InGa₂P₃ (P6₃mc) | PET-OMat-S (machine-learned potential) | volume of the unit cell (Z = 2) 272.5 Å³
CoNi₆AgAl₈ (Cmmm) | PET-OMat-S (machine-learned potential) | unit cell volume 399.9 Å³ | number of atoms in the cell 32 | volume per atom 12.50 Å³
La2Te (Pnma) | r2SCAN+rVV10 | unit-cell volume (12 atoms) 396.0 Å³ | volume per atom 33.00 Å³
KH2PO4 (Fdd2) | r²SCAN | unit cell volume 772.5 Å³ | number of atoms in the cell 64
tetragonal SrC₂ (I4/mmm) | GGA-PBEsol | unit cell volume (6 atoms) 111.1 Å³ | volume per atom 18.52 Å³
ZnSnCTe (R3m) | PET-MAD-S 1.6 (machine-learned potential) | unit-cell volume (hexagonal axes) 256.6 Å³ | number of formula units Z 3
TiZrSnC (P6₃mc) | HSE | cell volume V (8 atoms) 129.9 Å³
EuMg5 (F-43m) | GGA-PBEsol | volume of the unit cell 615.2 Å³ | number of formula units Z 4
Ta (Im-3m) | GGA-PBE | unit cell volume 36.53 Å³ | number of atoms in the cell 2
CoPd2Pt4 (R3m) | MACE-MPA-0 (machine-learned potential) | unit cell volume (hexagonal axes) 316.4 Å³ | number of formula units Z 3 | volume per atom 15.07 Å³
1T-HfSe2 (P-3m1) | vdW-DF-C09 | volume of the conventional unit cell (Z = 1) 71.92 Å³
Co₂₃Rh₂₄AgAs₂₄ (Pm) | r²SCAN | unit-cell volume 940.3 Å³ | number of atoms in the cell 72 | volume per atom 13.06 Å³
Ag₂NOF₇ (P2₁) | r2SCAN+rVV10 | unit cell volume 289.7 Å³ | number of atoms in the cell 22
TaVCo₁₀Cu₄ (Cmmm) | PET-OMat-S (machine-learned potential) | volume of the conventional unit cell (32 atoms) 368.4 Å³
AlGa₂B₃N₆ (Cm) | GGA-PBEsol | cell volume V (Z = 2) 202.5 Å³
KBeP (P6₃/mmc) | r²SCAN | unit cell volume 124.7 Å³ | number of formula units Z 2
body-centered tetragonal Sn (I4/mmm) | GGA-PBEsol | volume of the conventional unit cell 52.23 Å³ | number of atoms in the cell 2
beta-Nb₂N | DFT-LDA | cell volume 117.4 Å³ | number of atoms in the cell 9
ScZrCdZn (P4mm) | MACE-MPA-0 (machine-learned potential) | cell volume V 81.07 Å³ | number of atoms in the cell 4
Si₂O₃(SO₃) (C2/m) | r2SCAN+rVV10 | cell volume (36 atoms) 479.5 Å³
SrCaIr₂Fe₂Si₄ (C222) | r2SCAN+rVV10 | cell volume V 328.9 Å³ | number of formula units Z 2
TlSnNb₂S₄ (P6̄m2) | r2SCAN+rVV10 | volume of the conventional unit cell 164.6 Å³ | number of formula units Z 1 | volume per atom 20.57 Å³
face-centered cubic Ru | GGA-PBEsol | unit cell volume (4 atoms) 53.50 Å³
SnPbGe₂ (Pmc2₁) | HSE | cell volume V 241.4 Å³ | number of atoms in the cell 8
double perovskite LiLa₂ReO₆ | GGA-PBEsol | cell volume (20 atoms) 244.5 Å³ | volume per atom 12.23 Å³
K₄Li₂Ba₃Mg₃H₁₈ (P3̄m1) | r²SCAN | conventional cell volume 446.1 Å³ | number of atoms in the cell 30
Mn(OH)₃·H₂O (P2₁) | r2SCAN+U+rVV10 | cell volume (Z = 2) 145.6 Å³
CeCo2Si2 (I4/mmm) | r²SCAN | cell volume V (Z = 2) 152.5 Å³
RbTiO(PO₄) (Pna2₁) | r²SCAN | cell volume V (Z = 8) 893.4 Å³
BaCdO2 (R-3m) | r²SCAN | unit cell volume (hexagonal axes) 199.7 Å³ | number of formula units Z 3
β-Co | GGA-PBE | unit cell volume (4 atoms) 43.82 Å³ | volume per atom 10.95 Å³
FeZnO₂ (C2/m) | GGA-PBEsol (remark: not the ground state) | cell volume V 77.79 Å³ | number of formula units Z 2